First-principles data

[PET-OMat-S (machine-learned potential)] BeAg2SiTe4 [I-4]: lowest optical phonon at the zone centre (negative if imaginary) = 30.63 cm⁻¹, mean lattice thermal conductivity at 300 K = 1.423 W/(m K), lattice thermal conductivity across the c axis at 300 K = 1.473 W/(m K), lattice thermal conductivity along the c axis at 300 K = 1.323 W/(m K), mean lattice thermal conductivity at 300 K with a single isotope of each element = 1.432 W/(m K)
[r²SCAN] HfPdAg [Cmcm]: states at the Fermi level = 0.31 per eV per atom
[OFR2] Mo2Ru3Ni [P3m1], +1.5% shear deformation between [11-20] and [1-100]: density of states within about 0.2 eV of the Fermi level = 1.060 states/eV per atom
[r²SCAN] Sc2Zr2N3 [C2/m]: shear modulus = 116 GPa, Young's modulus = 285 GPa, Poisson ratio = 0.23, density = 5.51 g/cm³, hydrostatic bulk modulus = 177 GPa, universal anisotropy index = 0.21
[perturbation theory (r2SCAN)] BiIrSe3 [Pnma], temperature: 600, bands: hse06, carriers: electrons, doping: 19: electronic permittivity, as AMSET was given it = 18.3
[r2SCAN+U] NaNpGeO5 [C2/c]: electrons per atom (filled shells, Np 6d) = 1.5, band centre from the valence band top (filled shells, Np 6d) = -3.82 eV, electrons per atom (filled shells, Np 5f) = 3.6, band centre from the valence band top (filled shells, Np 5f) = -1.43 eV, electrons per atom (filled shells, Ge 4s) = 0.6, band centre from the valence band top (filled shells, Ge 4s) = -7.58 eV
[HSE06] PtSO4 [I222]: theoretical band gap = 3.59 eV
[r2SCAN+SOC] GaGeAsSe [P3m1], holes (remark: The undoped crystal's own electrons and holes change the coefficient by 10 μV/K or more up to 10¹⁸ per cm³ at 900 K, and the second set's often at heavier doping and lower temperature too. Those values hang on the gap, and on giving electrons and holes the same relaxation time. r2SCAN usually makes a gap too narrow. HSE06 gives these bands a gap of 1.10 eV): Seebeck coefficient at 600 K (doping 1e+18 per cm³) = 489 μV/K, Seebeck coefficient at 600 K (doping 1e+19 per cm³) = 295 μV/K, Seebeck coefficient at 600 K (doping 1e+20 per cm³) = 124 μV/K
[r2SCAN+rVV10] Na3C26(BH4)2 [P3]: barrier to sliding = 0.01 meV/Å², barrier to sliding, at the harder gap if there are two = 0.01 meV/Å²
[r2SCAN+rVV10] K2PtCl4 (100) (P4/mmm) deposited on GaAs (111)B (F-43m): work of separation = 0.307 J/m², shortest distance across = 2.56 Å, interface dipole = -1.90 eV
[HSE06] zircon-type HfSiO4, (P_Si + V_Hf) complex (remark: P_Si–v_Hf(-5) may not be converged; P_Si–v_Hf can rearrange into a lower defect): metastable transition level above valence band (-4/-5) = 5.32 eV, metastable transition level below conduction band (-4/-5) = 1.92 eV
[r²SCAN] amorphous HfO2, Ce on Hf's site, mean over sites (remark: the same calculation in HSE06 failed its lab check; a learned potential made the glass): transition level above valence band (+1/0) = 0.22 eV, transition level above valence band (0/-1) = 2.83 eV
[r²SCAN] Ti8In4BN3 [P-3m1]: resistivity times mean free path along worst axis = 42.2 ×10⁻¹⁶ Ω m²
[r2SCAN+U shifted to the HSE06 gap] Ag3UCl2F6 [C2/m]: refractive index at long wavelengths = 1.73, electronic permittivity = 3.00, refractive index at 589 nm = 1.77, birefringence at long wavelengths = 0.101, birefringence at 589 nm = 0.112, Abbe number = 22
[v2-sregTM] Sc3O [P6322], under biaxial strain of +1% in the (0001) plane: density of states within about 0.2 eV of the Fermi level = 1.376 states/eV per atom
[r²SCAN] La2Ni3AgGa4 [P-4m2]: elastic constant (C11) = 152 GPa, elastic constant (C12) = 55.5 GPa, elastic constant (C13) = 93.2 GPa, elastic constant (C33) = 123 GPa, elastic constant (C44) = 38.2 GPa, elastic constant (C66) = 4.9 GPa
[DD-r2SCANH] CF-type CaAl2O4: excess of the least direct gap over the band gap by DD-r2SCANH = 0.00 eV
[PET-MAD-S 1.6 (machine-learned potential)] MoPb3S6Se2 [C2/m]: bulk modulus = 28 GPa
[r²SCAN] Cr3SnN [P-4m2]: mean linear thermal expansion (100 K) = 6.3 ppm/K, mean linear thermal expansion (200 K) = 9.8 ppm/K, mean linear thermal expansion (300 K) = 11.2 ppm/K, mean linear thermal expansion (400 K) = 11.9 ppm/K, mean linear thermal expansion (500 K) = 12.2 ppm/K, mean linear thermal expansion (700 K) = 12.5 ppm/K
[r²SCAN] FeNi15Zn4 [P4/mmm]: magnetisation = 0.57 T, spin polarisation at Fermi level = -48 %
[r2SCAN+U] KNaMnO2 [Cccm], at T = 300 K: frequency below which heat is carried (50%) = 62 cm-1, frequency below which heat is carried (90%) = 248 cm-1
[HSE06+SOC] In0.4375Ga0.5625As0.1875P0.8125/In0.125Al0.5Ga0.375As on a (001) GaAs substrate: electron barrier from the first layer into the second = 0.255 eV, hole barrier from the first layer into the second = -0.142 eV, theoretical first layer's gap = 1.740 eV, theoretical second layer's gap = 1.853 eV
[r²SCAN] YbSeO4 [Cmcm]: mean Bader charge (Yb) = 1.83 e, mean Bader charge (Se) = 2.79 e, mean Bader charge (O) = -1.15 e
[r²SCAN] Sr3Mg2Au3In [Amm2]: reflectance (450 nm) = 58 %, reflectance (550 nm) = 61 %, reflectance (633 nm) = 62 %, reflectance (650 nm) = 61 %